Simulation summary

According to PET-MAD, on a structure that it relaxed and DFT didn't, a (110)-oriented ErZrRu2 surface in Fm-3m has an adsorption energy of N by a learned potential, which relaxed the structure of -1.53 eV.